Calculated properties

- Sr3SnTe4 (Pm-3m): DFT-LDA cell volume V (8 atoms) 270.9 Å³, volume per atom 33.86 Å³
- Ti$_{3}$TaNb$_{2}$GeSi$_{2}$ (Amm2, orthorhombic): DFT (PBEsol) cell volume V (Z = 2) 282.2 Å³, volume per atom 15.68 Å³
- K2RbBiI6 (Fm-3m): DFT (PBEsol) cell volume V (40 atoms) 2099 Å³
- MnFe3Co2SnSi (P-4m2): HSE06 hybrid DFT (remark: doubtful: the cell isn't fully relaxed) cell volume V (Z = 1) 104.3 Å³, volume per atom 13.04 Å³
- α-molybdenum disilicide: DFT (PBEsol) cell volume V 79.71 Å³, number of atoms in the cell 6
- P-Ti$_{3}$AlC: TPSS cell volume V 72.33 Å³, number of formula units Z 1
- La$_{8}$Ni$_{2}$RuCu (Pm, monoclinic): r2SCAN+rVV10 cell volume V (12 atoms) 323.5 Å³, volume per atom 26.96 Å³
- vanadium tetrachloride (VCl$_{4}$) (P-43m, cubic): r2SCAN+rVV10 cell volume V 141.1 Å³, number of formula units Z 1, volume per atom 28.22 Å³
- Zn$_{4}$STe$_{3}$ (P3m1, trigonal): Hartree-Fock cell volume V 235.3 Å³, number of atoms in the cell 8, volume per atom 29.41 Å³
- rock-salt LiCl (Fm-3m): DFT-LDA cell volume V 122.4 Å³, number of formula units Z 4, volume per atom 15.29 Å³
- HoMn$_{12}$B$_{6}$ (R-3m, rhombohedral): DFT (PBE) cell volume V (hexagonal axes, 57 atoms) 586.0 Å³, volume per atom 10.28 Å³
- Ta2Nb5W (I4/mmm): r2SCAN meta-GGA cell volume V 283.2 Å³, number of formula units Z 2, volume per atom 17.70 Å³